First-principles data

* Zr6CCl14 (Cmce): r2SCAN+rVV10 volume of the unit cell (84 atoms) 2024 Å³
* AuSn3Te4 (R3m): r2SCAN+rVV10 volume of the unit cell (hexagonal axes) 744.5 Å³, number of formula units Z 3
* Rb7Hf32Cl39 (C2/m): r2SCAN+rVV10 cell volume (Z = 2) 3834 Å³
* K2YScTe8 (P422): PET-OMat-S (machine-learned potential) volume of the unit cell 408.5 Å³, number of formula units Z 1
* CoIrGeSi (Pmm2): PET-OMat-S (machine-learned potential) volume of the conventional unit cell 53.60 Å³, number of formula units Z 1
* MnNiAl2 (P4/mmm): MACE-MPA-0 (machine-learned potential) unit-cell volume 50.59 Å³, number of atoms in the cell 4
* BaMgSn3 (I4mm): r²SCAN unit-cell volume 311.2 Å³, number of atoms in the cell 10
* HfWS2Te2 (P-6m2): vdW-DF2 cell volume (6 atoms) 159.8 Å³
* LaPtSn2Si (I4mm): HSE volume of the conventional unit cell (Z = 2) 227.7 Å³
* Y16SiC7S8 (P-1): HSE volume of the conventional unit cell 623.0 Å³, number of atoms in the cell 32, volume per atom 19.47 Å³
* AgBiP2Se6 (R-3): HSE conventional cell volume (hexagonal axes, 60 atoms) 1718 Å³, volume per atom 28.64 Å³
* In3GaAs4 (Amm2): HISS+SOC volume of the unit cell 445.4 Å³, number of formula units Z 2